Simulation summary

r2SCAN meta-GGA gives Bi3SrBa4O12 (space group C2/m, No. 12) an energy above hull of 0.0 meV/atom, a cohesive energy of 4.69 eV/atom, a states at Fermi level of 0.06 per eV per atom, an unenhanced Sommerfeld coefficient of 2.8 mJ/(mol K²), a density of 7.32 g/cm³ and a formation energy with spin-orbit coupling of -2.081 eV/atom.
r2SCAN meta-GGA predicts that Ga5Zn3Ba4 (space group P-6m2, No. 187) has an energy above hull of 30 meV/atom, a cohesive energy of 2.66 eV/atom, a states at Fermi level of 0.53 per eV per atom, an unenhanced Sommerfeld coefficient of 15.0 mJ/(mol K²) and a density of 5.28 g/cm³.